Simulation summary

[rVV10] AlB5N6 (P-6m2): cell volume = 121.3 Å³, number of atoms in the cell = 12, volume per atom = 10.11 Å³
[rigid-ion Morse (force field)] Mg2O3Zn (P63mc): unit cell volume (Z = 2) = 143.0 Å³, volume per atom = 11.92 Å³
[r2SCAN] MoTi3V (P21/m): volume of the unit cell = 161.9 Å³, number of atoms in the cell = 10
[r2SCAN] AlC6GaTa3Ti4 (P2/m): unit-cell volume = 356.4 Å³, number of formula units Z = 2
[SevenNet-0+D3(BJ) (machine-learned potential)] LaLuNb2O8 (I-4): volume of the conventional unit cell = 312.0 Å³, number of formula units Z = 2
[PET-OMat-S (machine-learned potential)] Co3FeV2 (C2): conventional cell volume = 138.0 Å³, number of formula units Z = 2
[r2SCAN] GaNb2 (I4/mmm): unit cell volume (6 atoms) = 102.8 Å³
[rev-vdW-DF2] Rb2NaRhF6 (Fm-3m): volume of the conventional unit cell (Z = 4) = 619.2 Å³
[r²SCAN+rVV10] As2CaSn2 (R-3m): unit cell volume (hexagonal axes, 15 atoms) = 389.1 Å³, volume per atom = 25.94 Å³
[r2SCAN] B2Co2LaLu2O3 (I4/mmm): unit cell volume (Z = 2) = 247.7 Å³
[PET-OMat-S (machine-learned potential)] AsIn3PSb (P3m1): unit cell volume (Z = 1) = 184.7 Å³
[LDA] CoPt3GeSi3 (Pm): unit cell volume = 113.2 Å³, number of atoms in the cell = 8